Computed values

[r²SCAN] AgCrIO₆ (P3̄1c, #163): Ag 4d partial density of states at the Fermi level per eV per Ag atom = 0.51, Cr 3d partial density of states at the Fermi level per eV per Cr atom = 0.80, I 5p partial density of states at the Fermi level per eV per I atom = 0.026, O 2p partial density of states at the Fermi level per eV per O atom = 0.13
[r²SCAN] Co₄ScZn₈ (I4/mmm, #139): density = 7.55 g/cm3, decomposition energy ΔEd (compound minus competing phases) = 8 meV/atom, atomization energy per atom = 2.82 eV/atom, DOS(EF) = 0.41 per eV per atom
[r²SCAN] As₂ScY₂ (P4/mbm, #127): magnetic ordering temperature in the mean-field approximation = 105 K, Weiss constant θ = 105 K, spin wave (SW) bandwidth WSW = 117 meV
[r²SCAN shifted to the HSE06 gap+SOC] Ba₂ClH₂IO₂ (P3m1, #156): static refractive index n(0) = 1.74, high-frequency dielectric constant = 3.04, n at 589 nm = 1.77, long-wavelength Δn = 0.024, refractive-index anisotropy at 589 nm = 0.025, Abbe value = 34